DFT results

With DFT (PBEsol), we obtain for RbMgAs (P4/nmm) a lowest optical phonon at the zone centre (negative if imaginary) of 70.60 cm⁻¹.
Calculations on AgIn2BiS2 (I-4m2) with DFT (PBEsol) (remark: metallic, and in good metals electrons carry most of the heat; the lattice part leaves out scattering by electrons, so may be too high) yield a lowest optical phonon at the zone centre (negative if imaginary) of 21.41 cm⁻¹, a mean lattice thermal conductivity at 300 K of 0.682 W/(m K), a lattice thermal conductivity across the c axis at 300 K of 0.873 W/(m K) and a mean lattice thermal conductivity at 300 K with a single isotope of each element of 0.683 W/(m K).
With rVV10, we obtain for TiPt2S5Se (P3m1) a lowest optical phonon at the zone centre (negative if imaginary) of 29.09 cm⁻¹.
With r2SCAN meta-GGA, we obtain for HfSnO (P3m1) a lowest optical phonon at the zone centre (negative if imaginary) of 65.10 cm⁻¹.